Computed values

At the HSE level, the Mg self-interstitial (Mg(i)) in alpha-Mg2V2O7 (remark: further charges may be stable) shows a (+2/+1) double donor level above the valence band of 2.33 eV, a (+2/+1) double donor level below the conduction band of 2.46 eV, a (+1/0) donor level above the valence band of 3.16 eV and a donor ionization energy (+1/0) of 1.63 eV. At the HSE level, the Cu self-interstitial (Cu(i)) in YCuSe2 (space group C2/m, No. 12) shows a (+1/0) donor level above the valence band of 1.91 eV and a donor ionization energy (+1/0) of 0.06 eV.